Simulation summary

[r2SCAN] Ti2Ni2Cu2InGa [P-4m2]: atomic volume = 14 Å^3/atom
[r2SCAN+rVV10] non-crystalline SiCaOxNy (Si:Ca = 68:32, O:N = 46:54) (remark: a learned potential made the glass): density = 2.90 g cm⁻³
[r2SCAN] Hf2ZnC [R3m]: zz component of the Zn electric-field-gradient tensor in its principal axis system = -11.7 ×10²¹ V/m², (Vxx − Vyy)/Vzz at the Zn site = 0.00, Zn quadrupolar coupling constant CQ (absolute value) = 34.4 MHz, maximum zinc nuclear quadrupole resonance (NQR) frequency = 10.3 MHz, zz component of the C electric-field-gradient tensor in its principal axis system = 0.33 ×10²¹ V/m², (Vxx − Vyy)/Vzz at the C site = 0.00
[r2SCAN with HSE06 band edges] MgSeO3 (magnesium selenite) [Pnma], copper dopant on a magnesium site: unpaired-electron count n_unp at a net charge of +1 = 2, unpaired-electron count n_unp at a net charge of 0 = 1, unpaired-electron count n_unp at a net charge of -1 = 0.00
[r2SCAN] Y3Zr3NbN8 [R-3m] (remark: metallic, and in good metals electrons carry most of the heat): bulk-to-shear modulus ratio = 1.40, speed of sound (longitudinal) = 8.02 km s⁻¹, vt = 4.85 km s⁻¹, average speed of sound = 5.36 km s⁻¹, Debye temp. = 669 K, minimum lattice thermal conductivity = 1.7 W/mK
[r2SCAN] Cs3NbSeTe3 [R3m] (remark: without LO-TO splitting): ω_max(Γ) = 318 cm-1
[r2SCAN] Sc4ZnSnN2 [P-6m2]: ε2^inter(3 eV) = 9.3, ε2^inter(5 eV) = 8.5
[r2SCAN] HfTiO4 (hafnium titanate) [I-4m2] (remark: has imaginary modes): high-frequency dielectric constant = 4.94, real part of the refractive index = 2.22, birefringence δ = 0.122, below-gap reflectance = 0.144, high-frequency polarizability α∞ = 10.3 Å³ per formula unit, highest infrared-active longitudinal optical mode frequency = 813 cm-1 [expt.: HfTiO4 (orthorhombic, Pbcn): refractive index = 2.2 (film, at 550 nm, annealed, XPS Hf:Ti 0.38:0.62)]